At the r2SCAN meta-GGA level, Al₈As₇Sb (space group P-4m2, No. 115) shows a volume of 23.6 Å³/atom. According to r2SCAN meta-GGA, AgGa₅Se₄S₄ (space group P-42m, No. 111) has a rigidity modulus of 20.4 GPa, a Young's modulus of 52.5 GPa, a transverse contraction ratio of 0.29, a theoretical density of 4.54 g/cm3, a bulk modulus (K) of 40.6 GPa and a universal elastic anisotropy index of 1.0. At the r2SCAN meta-GGA level, MnAl₅ (space group P6₃22, No. 182) shows an elastic stiffness C11 of 172 GPa, an elastic stiffness C12 of 40.8 GPa, an elastic stiffness C13 of 36.0 GPa, an elastic stiffness C33 of 171 GPa and an elastic stiffness C44 of 63.3 GPa. At the DFT-LDA level, C26H8I2F14N2O4 (space group P-1) (remark: doubtful) shows a reciprocal of the direction-averaged inverse hole effective mass of 3.447 m₀.